Simulation summary

With DFT (r2SCAN), we obtain for the ruthenium nickel silicide Ru2NiSi (space group P4/mmm, #123) a unit cell volume of 48.56 Å³ and a number of atoms in the cell of 4.
Calculations on NbW2S3Se3 (space group P3m1, #156) with r²SCAN+D3(BJ) yield a unit cell volume of 176.3 Å³, a number of atoms in the cell of 9 and a volume per atom of 19.59 Å³.
Calculations on titanium nitride (space group Pm-3m, #221) with optPBE-vdW yield a unit cell volume (Z = 3) of 70.83 Å³ and a volume per atom of 11.80 Å³.
With AM05, we obtain for WC-type niobium nitride a unit cell volume of 21.35 Å³ and a number of atoms in the cell of 2.
Calculations on the barium lanthanum magnesium silicide Ba3LaMg10Si6 (space group I4mm, #107) with DFT-PBEsol yield a unit cell volume of 966.6 Å³, a number of atoms in the cell of 40 and a volume per atom of 24.17 Å³.
With DFT (r2SCAN), we obtain for Na2BaP4O12 (space group P4/nbm, #125) a unit cell volume of 514.9 Å³, a number of formula units Z of 2 and a volume per atom of 13.55 Å³.
Calculations on Zr2Cr4Al3C3 (space group C2/c) with DFT (r2SCAN) yield a unit cell volume of 612.0 Å³, a number of atoms in the cell of 48 and a volume per atom of 12.75 Å³.
With DFT-PBEsol, we obtain for the copper scandium fluoride CuScF4 (space group R-3m, #166) a unit cell volume (hexagonal axes) of 207.7 Å³ and a number of formula units Z of 3.
Calculations on the lutetium yttrium oxide LuYO3 (space group P3m1, #156) with DFT-PBE yield a unit cell volume of 67.12 Å³ and a number of formula units Z of 1.
With MACE-MPA-0 (machine-learned potential), we obtain for La4Fe3CoSn4N4 (space group I-42m, #121) a unit cell volume (32 atoms) of 574.4 Å³ and a volume per atom of 17.95 Å³.
With PET-OMAD-S (machine-learned potential), we obtain for Cu3Au-type PdCu3 a unit cell volume (4 atoms) of 48.83 Å³.
With r²SCAN+U, we obtain for the copper nickel oxide Cu3NiO5 (space group P-1, #2) a unit cell volume of 382.7 Å³, a number of formula units Z of 4 and a volume per atom of 10.63 Å³.
With DFT (r2SCAN), we obtain for Co3RhAs4P4 (space group P1, #1) a unit cell volume (Z = 1) of 176.1 Å³.
Calculations on the barium platinum palladium arsenide Ba2Pt2Pd2As3 (space group I-4m2, #119) with hybrid DFT (HSE06) yield a unit cell volume (18 atoms) of 395.6 Å³.
Calculations on the titanium tantalum molybdenum silicide Ti2TaMoSi4 (space group Pmm2, #25) with DFT-PBE yield a unit cell volume (8 atoms) of 121.4 Å³ and a volume per atom of 15.17 Å³.
Calculations on manganese sulfide (space group R-3m, #166) with SevenNet-0 (machine-learned potential) yield a unit cell volume (hexagonal axes, Z = 3) of 101.0 Å³.
Calculations on pyrochlore yttrium dititanate with DFT (r2SCAN) yield a unit cell volume of 1029 Å³, a number of formula units Z of 8 and a volume per atom of 11.69 Å³.
With hybrid DFT (HSE06), we obtain for PbVO2H (space group P4/mmm, #123) a unit cell volume of 58.28 Å³, a number of atoms in the cell of 5 and a volume per atom of 11.66 Å³.
Calculations on the gadolinium niobium oxide GdNb3O6 (space group P6_322, #182) with DFT (r2SCAN) yield a unit cell volume (Z = 2) of 259.8 Å³ and a volume per atom of 12.99 Å³.
With DFT (r2SCAN), we obtain for CuGePSe (space group R3m, #160) a unit cell volume (hexagonal axes, Z = 3) of 244.1 Å³.
Calculations on Mg2InSbN4 (space group Pmn21) with DFT-PBEsol yield a unit cell volume (16 atoms) of 222.8 Å³.
With hybrid DFT (HSE06), we obtain for intermetallic W2Ru5 (space group R-3m, #166) a unit cell volume (hexagonal axes) of 295.4 Å³ and a number of atoms in the cell of 21.
With DFT (LDA), we obtain for AgBiP2S6 (space group P-1, #2) a unit cell volume (Z = 2) of 414.0 Å³ and a volume per atom of 20.70 Å³.
Calculations on the zinc cobalt sulfide ZnCo3S4 (space group I-42m, #121) with DFT (r2SCAN) yield a unit cell volume of 294.1 Å³ and a number of formula units Z of 2.